Simulation summary

hexagonal Ce3CdAlS7 (P63)
functional: DFT (r2SCAN)
remark: the magnetic order is undecided
net moment: 3.0 μB/formula unit

LiCrGe2O6 (C2/c)
functional: BEEF-vdW
net magnetic moment: 3.0 μB/formula unit

h-yttrium indium oxide
functional: DFT (r2SCAN)
total magnetic moment per formula unit: 0.00 μB

trigonal RhPt2Ni (P3m1)
functional: DFT (PBEsol)
remark: another spin order may be lower
net moment: 1.86 μB/formula unit

orthorhombic NaAgCuAuS2 (Fddd)
functional: DFT (r2SCAN)
net moment per formula unit: 0.00 μB

tetragonal PdPtI4 (P42/m)
functional: optB86b-vdW
magnetic moment: 0.00 μB per formula unit

tetragonal SrMnSi2O6 (I4/m)
functional: r2SCAN+U
net magnetic moment: 0.00 μB per formula unit

monoclinic EuMoH5 (P21/m)
functional: DFT (r2SCAN)
net moment: 7.0 μB/formula unit

orthorhombic Pb2BrCl3 (Pmc21)
functional: r2SCAN+rVV10
total spin moment per formula unit: 0.00 μB

trigonal MgMn2I6 (P-31m)
functional: r2SCAN+U+rVV10
net moment: 0.00 μB/formula unit

MgBeH4 (Cmcm)
functional: DFT (r2SCAN)
net moment: 0.00 μB/formula unit

Ti3Nb2CN4 (P-3m1)
functional: DFT (r2SCAN)
magnetic moment: 0.00 μB/formula unit

monoclinic Sr4V4O11 (C2/c)
functional: hybrid DFT (HSE06)
magnetic moment per formula unit: 0.00 μB

tetragonal CsRbRhCl4Br2 (I-4m2)
functional: DFT (PBEsol)
remark: another spin order may be lower
net moment: 0.99 μB/formula unit

LiCd2InS4 (C2/m)
functional: HSE06+D3
net magnetic moment: 0.00 μB per formula unit

monoclinic magnesium sulfate (P21/c)
functional: DFT (r2SCAN)
total magnetic moment: 0.00 μB/formula unit